1. Ga3NPAs (space group P3m1): PET-MAD-S 1.6 (machine-learned potential) cell volume V (Z = 1) 107.7 Å³
2. rutile MoO2 (space group P42/mnm): r2SCAN meta-GGA cell volume V 65.65 Å³, number of atoms in the cell 6
3. Mg8Rh4B (space group Fd-3m): r2SCAN meta-GGA cell volume V 1793 Å³, number of formula units Z 8
4. orthorhombic ErMnO3: r2SCAN meta-GGA cell volume V 220.6 Å³, number of formula units Z 4
5. Hf4Ag3 (space group I4/mmm): r2SCAN meta-GGA cell volume V 278.2 Å³, number of formula units Z 2
6. Sm30O44(O2) (space group Cm): r2SCAN meta-GGA cell volume V 2269 Å³, number of formula units Z 2
7. CuHg4Se5 (space group I-4m2): r2SCAN+rVV10 cell volume V 537.2 Å³, number of atoms in the cell 20
8. hexagonal Na3Sb (space group P63/mmc): DFT (PBE) cell volume V 239.9 Å³, number of atoms in the cell 8